Simulation summary

formula & space group & method & result \\
\hline
BeAl$_2$Po$_4$ & I$\bar{4}$ & r2SCAN+rVV10 & lowest optical vibration at Γ 55 cm⁻¹; highest vibration at Γ, with the longitudinal shift 440 cm⁻¹ \\
Y$_2$AsO$_3$F$_3$ & P$\bar{1}$ & r2SCAN+D4 & lowest optical vibration at Γ 52 cm⁻¹; highest vibration at Γ, with the longitudinal shift 788 cm⁻¹; least principal static permittivity 6.15 \\
K$_2$SeS$_2$ & Cmc2$_1$ & r2SCAN+rVV10 & lowest optical vibration at Γ 71 cm⁻¹; highest vibration at Γ, with the longitudinal shift 378 cm⁻¹ \\
CsBi$_2$ClF$_6$ & C2/m & r2SCAN+rVV10 & lowest optical vibration at Γ 27 cm⁻¹; highest vibration at Γ, with the longitudinal shift 493 cm⁻¹; mean frequency of the polar vibrations 40 cm⁻¹ \\
SrAl$_2$Te$_4$ & I422 & r2SCAN+rVV10 & lowest optical vibration at Γ 40 cm⁻¹; highest vibration at Γ, with the longitudinal shift 354 cm⁻¹; mean frequency of the polar vibrations 85 cm⁻¹ \\
Y$_6$Th$_9$P$_{16}$ & R$\bar{3}$m & r²SCAN & lowest optical vibration at Γ 66 cm⁻¹; highest vibration at Γ, without the longitudinal shift 319 cm⁻¹ \\
KAgSe & P4/nmm & r2SCAN+rVV10 & lowest optical vibration at Γ 45 cm⁻¹; highest vibration at Γ, with the longitudinal shift 172 cm⁻¹ \\
Sr$_5$(PO$_4$)$_3$Cl & P6$_3$/m & r2SCAN+rVV10 & lowest optical vibration at Γ 73 cm⁻¹; highest vibration at Γ, with the longitudinal shift 1106 cm⁻¹ \\
K$_2$NiSe$_2$ & Immm & r2SCAN+rVV10 & lowest optical vibration at Γ 69 cm⁻¹; highest vibration at Γ, with the longitudinal shift 287 cm⁻¹ \\
Bi(IO$_3$)$_3$ & R$\bar{3}$ & r2SCAN+rVV10 & lowest optical vibration at Γ 49 cm⁻¹; highest vibration at Γ, with the longitudinal shift 815 cm⁻¹; least principal static permittivity 7.81 \\
zinc-blende LiF & F-43m & r2SCAN+rVV10 & lowest optical vibration at Γ 463 cm⁻¹; highest vibration at Γ, with the longitudinal shift 688 cm⁻¹; mean frequency of the polar vibrations 463 cm⁻¹ \\
LuOI & P4/nmm & r2SCAN+rVV10 & lowest optical vibration at Γ 53 cm⁻¹; highest vibration at Γ, with the longitudinal shift 567 cm⁻¹; least principal static permittivity 5.78 \\
K$_2$TiOF$_4$ & P4mm & r2SCAN+rVV10 & lowest optical vibration at Γ 86 cm⁻¹; highest vibration at Γ, with the longitudinal shift 851 cm⁻¹ \\
K$_6$HgTe$_4$ & P6$_3$mc & r2SCAN+rVV10 & lowest optical vibration at Γ 33 cm⁻¹; highest vibration at Γ, with the longitudinal shift 165 cm⁻¹; mean frequency of the polar vibrations 93 cm⁻¹ \\
NaPd$_3$H$_2$ & Cmmm & r²SCAN & lowest optical vibration at Γ -52 cm⁻¹; highest vibration at Γ, without the longitudinal shift 918 cm⁻¹ \\
Pb$_2$SeBr$_2$ & P$\bar{3}$m1 & r2SCAN+rVV10 & lowest optical vibration at Γ 40 cm⁻¹; highest vibration at Γ, with the longitudinal shift 157 cm⁻¹; mean frequency of the polar vibrations 59 cm⁻¹ \\
Rb2MoSe4 & Pnma & r2SCAN+rVV10 & lowest optical vibration at Γ -11 cm⁻¹; highest vibration at Γ, with the longitudinal shift 364 cm⁻¹ \\
LiSrSb & Pnma & r2SCAN+rVV10 & lowest optical vibration at Γ 64 cm⁻¹; highest vibration at Γ, with the longitudinal shift 349 cm⁻¹; mean frequency of the polar vibrations 116 cm⁻¹ \\
RbBiCl$_2$F$_2$ & Cmcm & r2SCAN+rVV10 & lowest optical vibration at Γ 20 cm⁻¹; highest vibration at Γ, with the longitudinal shift 455 cm⁻¹ \\
Pb3ScF9 & R-3 & r2SCAN+rVV10 & lowest optical vibration at Γ 37 cm⁻¹; highest vibration at Γ, with the longitudinal shift 537 cm⁻¹; least principal static permittivity 21.19 \\
CsTlTe$_3$ & Imm2 & r2SCAN+rVV10 & lowest optical vibration at Γ -34 cm⁻¹; highest vibration at Γ, with the longitudinal shift 152 cm⁻¹ \\
LaLuN$_2$ & R$\bar{3}$m & r2SCAN+rVV10 & lowest optical vibration at Γ 14 cm⁻¹; highest vibration at Γ, with the longitudinal shift 540 cm⁻¹; mean frequency of the polar vibrations 14 cm⁻¹ \\
Zn$_2$(TeO$_3$)Cl$_2$ & P2$_1$/c & r2SCAN+D4 & lowest optical vibration at Γ 42 cm⁻¹; highest vibration at Γ, with the longitudinal shift 804 cm⁻¹; least principal static permittivity 6.95 \\
TlSc(SO$_4$)$_2$ & P$\bar{3}$m1 & r2SCAN+rVV10 & lowest optical vibration at Γ -93 cm⁻¹; highest vibration at Γ, with the longitudinal shift 1285 cm⁻¹ \\